Computed values

PbSnCa2AsP in P4mm, No. 99, (001) biaxial strain, ε = +1% / DFT-r2SCAN / theoretical energy band gap 0.00 eV
CuPt2Co(110) in P4/mmm, No. 123, 7.6 Å thin film / PBEsol+DMFT / theoretical energy band gap 0.00 eV
Pu2CeSr3N6 in C2/m, No. 12 / DFT-r2SCAN / theoretical energy band gap 0.52 eV
Sc2Te3 in Fmm2, No. 42 / HSE06+D3(BJ) / theoretical energy band gap 1.02 eV
H5As3O10 in P-1 / DFT-HSE06 / theoretical energy band gap 5.54 eV
Tl2TbYS4 in P2/m / DFT-HSE06 (remark: 4f levels left out) / theoretical energy band gap 2.06 eV
Ti4IrNi3 in R-3m, +1.6% biaxial strain in the (0001) plane, other dimensions held / DFT-HSE06 / theoretical energy band gap 0.00 eV
HgCrSeO6 in C2 / DFT-r2SCAN / theoretical energy band gap 0.70 eV